HfY3O [Pm-3m, No. 221] by DFT-r2SCAN -> unit cell volume (Z = 1) 112.4 Å³, volume per atom 22.48 Å³
Hg3S2Se [P-4m2, No. 115] by DFT-r2SCAN -> unit cell volume (12 atoms) 326.1 Å³
ordered Al0.5Ga0.5 [Cm, No. 8] by vdW-DF3-opt2 -> unit cell volume (24 atoms) 538.5 Å³
Be3Zn2Si5N10 [Pna2_1, No. 33] by DFT-HSE06 -> unit cell volume 727.2 Å³, number of formula units Z 4
PbRh2Li [Fm-3m, No. 225] by DFT-PBEsol -> unit cell volume (16 atoms) 242.2 Å³, volume per atom 15.14 Å³
SnPb2Se2Te [Immm, No. 71] by DFT-HSE06 -> unit cell volume 363.5 Å³, number of formula units Z 2
Zr6IrPd [I4/mmm] by HSE12s -> unit cell volume 328.0 Å³, number of atoms in the cell 16, volume per atom 20.50 Å³
WRb2O2F4 [C2/m, No. 12] by DFT-r2SCAN -> unit cell volume 300.6 Å³, number of formula units Z 2, volume per atom 16.70 Å³
Nb4K2RbCsO12 [I4/mmm, No. 139] by MACE-MPA-0 (machine-learned potential) -> unit cell volume (40 atoms) 550.8 Å³
PtMn3As [P-4m2, No. 115] by HISS -> unit cell volume 107.1 Å³, number of atoms in the cell 5
Zr3Fe2Ni [I4/mmm] by DFT-PBEsol -> unit cell volume (24 atoms) 371.3 Å³, volume per atom 15.47 Å³
Au4Co4W [Cm, No. 8] by DFT-r2SCAN (remark: doubtful) -> unit cell volume (Z = 2) 263.8 Å³
CaGeAs2O8 [C2/m, No. 12] by MACE-MPA-0 (machine-learned potential) -> unit cell volume 317.2 Å³, number of formula units Z 2
ScCu2Al3 [P6/mmm] by DFT-r2SCAN -> unit cell volume 93.49 Å³, number of formula units Z 1
Hg2Cs3F7 [I4/mmm, No. 139] by DFT-r2SCAN -> unit cell volume (24 atoms) 504.2 Å³, volume per atom 21.01 Å³
NiCo2Fe3 [Cmmm, No. 65] by DFT-PBE -> unit cell volume (12 atoms) 137.7 Å³
ZnMg2F6 [P4_2/mnm, No. 136] by DFT-PBE -> unit cell volume (Z = 2) 209.7 Å³
BaSr15Ca4 [P4/mmm] by DFT-r2SCAN -> unit cell volume 1091 Å³, number of atoms in the cell 20
Al2RuSi [P6_3/mmc, No. 194] by DFT-r2SCAN -> unit cell volume (8 atoms) 117.3 Å³, volume per atom 14.66 Å³
NbTiHfN3 [Imm2, No. 44] by DFT-PBEsol -> unit cell volume 125.3 Å³, number of atoms in the cell 12, volume per atom 10.44 Å³
Al2NP [P3m1] by PBE+D4 -> unit cell volume (4 atoms) 59.28 Å³, volume per atom 14.82 Å³
HgZn2MgSTe3 [Pm, No. 6] by MACE-MPA-0 (machine-learned potential) -> unit cell volume (8 atoms) 241.5 Å³
chalcopyrite GaAgSe2 by DFT (LDA) -> unit cell volume (Z = 4) 377.7 Å³
Na2Ca4Te2Se3 [P-3m1] by r2SCAN+rVV10 -> unit cell volume 306.4 Å³, number of atoms in the cell 11, volume per atom 27.85 Å³
Na2ScBO4 [I-4] by SevenNet-0 (machine-learned potential) -> unit cell volume (Z = 2) 194.8 Å³
CsPaSe3 [Cmcm] by r2SCAN+rVV10 -> unit cell volume (20 atoms) 667.0 Å³
W3NbS8 [P6_3/mmc, No. 194] by GFN1-xTB (tight binding) -> unit cell volume 403.8 Å³, number of atoms in the cell 24
Ir3FeNb4 [I4/mmm, No. 139] by DFT-PBEsol -> unit cell volume 242.7 Å³, number of atoms in the cell 16
Ti2ZrN3 [Immm, No. 71] by PET-OMAD-S (machine-learned potential) -> unit cell volume 122.2 Å³, number of formula units Z 2, volume per atom 10.18 Å³
RhZnSi2 [P4/nmm, No. 129] by DFT-PBEsol -> unit cell volume 114.8 Å³, number of formula units Z 2, volume per atom 14.35 Å³
Al2In4B2Sb7As [Imm2, No. 44] by MACE-MPA-0 (machine-learned potential) -> unit cell volume 928.3 Å³, number of atoms in the cell 32
Na2Al2SiSn [P4mm, No. 99] by PET-OMat-S (machine-learned potential) -> unit cell volume 140.5 Å³, number of atoms in the cell 6